DFT results

At the r2SCAN level, ScIn2Al2N5 (No. 160) shows a formation energy of -0.97 eV/atom.